Computed values

| formula | symmetry | method | result |
|---|---|---|---|
| ordered Mg₀.₂₅Zn₀.₇₅O | Cc, monoclinic | PBEsol | cell volume V 379.4 Å³; number of atoms in the cell 32 |
| Ti₂Ge | P6̄2m, hexagonal | optB88-vdW | volume of the conventional unit cell 147.9 Å³; number of atoms in the cell 9 |
| Tl₂LaAcSeS₃ | Pm, monoclinic | SG4 | unit-cell volume (8 atoms) 237.2 Å³ |
| CaYPt4Ga2 | P-6m2 | HSE12s | cell volume V 152.7 Å³; number of formula units Z 1 |
| LiAsBr₄ | C2/m, monoclinic | r²SCAN+D3(BJ) | volume of the conventional unit cell (12 atoms) 317.0 Å³ |
| antiperovskite InSc₃B | - | r2SCAN | cell volume (5 atoms) 102.6 Å³ |
| InScSe₂ | P6₃/mmc, hexagonal | vdW-DF-cx | cell volume V 195.9 Å³; number of atoms in the cell 8 |
| SnPb₃S₄ | Cmmm, orthorhombic | r2SCAN | volume of the conventional unit cell (Z = 2) 418.4 Å³ |
| GaZn₂LiSe₄ | I4̄2m, tetragonal | PBEsol+U | unit cell volume (Z = 2) 354.7 Å³; volume per atom 22.17 Å³ |
| half-Heusler lithium zinc nitride | - | PW91 | unit cell volume 119.7 Å³; number of atoms in the cell 12 |
| Au₃Ni | P6₃/mmc, hexagonal | r2SCAN | cell volume V 126.5 Å³; number of atoms in the cell 8; volume per atom 15.82 Å³ |
| LaAl₂SiSn | P3m1, trigonal | HSE06 | volume of the conventional unit cell 121.4 Å³; number of atoms in the cell 5 |
| SnWS₄ | P6̄m2, hexagonal | rVV10 | cell volume (6 atoms) 124.6 Å³ |
| SnAl₅Fe₄Mn₂ | Imm2, orthorhombic | PBEsol | volume of the conventional unit cell (24 atoms) 360.7 Å³ |
| NiCu7 | Cmmm | PET-OMat-S (machine-learned potential) | conventional cell volume 186.0 Å³; number of atoms in the cell 16 |
| VCaCl₄ | C2/m, monoclinic | r²SCAN+U+rVV10 | cell volume V 294.1 Å³; number of atoms in the cell 12; volume per atom 24.51 Å³ |
| Pd₆InTe | P4/mmm, tetragonal | r²SCAN+SOC | volume of the conventional unit cell (Z = 1) 130.4 Å³ |
| Ag₂BaGe₂ | I4/mmm, tetragonal | PBEsol | cell volume V (Z = 2) 221.1 Å³ |
| InAgCu₃ | Cm, monoclinic | r²SCAN+D4 | unit-cell volume 143.6 Å³; number of atoms in the cell 10 |
| Hg2SnSiP4 | I-4 | r²SCAN+rVV10 | unit cell volume 367.4 Å³; number of atoms in the cell 16 |
| Au2PbSb | P4/mmm | rSCAN | unit-cell volume (Z = 1) 97.82 Å³; volume per atom 24.45 Å³ |
| α-beryllium chloride | - | r²SCAN+D3(BJ) | volume of the unit cell (12 atoms) 259.1 Å³ |
| Cu₄SrSb₂ | R3̄m, rhombohedral | PET-OMat-S (machine-learned potential) | conventional cell volume (hexagonal axes, Z = 3) 412.4 Å³ |
| TcCsI₆ | R3̄m, rhombohedral | r2SCAN | cell volume V (hexagonal axes) 1074 Å³; number of formula units Z 3 |